Simulation summary

## VRu₂Ge (Fm3̄m, No. 225), (110) surface plane
r²SCAN results
remark: on (110), next to Ru and V
r2SCAN dissociative adsorption energy of H₂O (adjacent fragments): -1.81 eV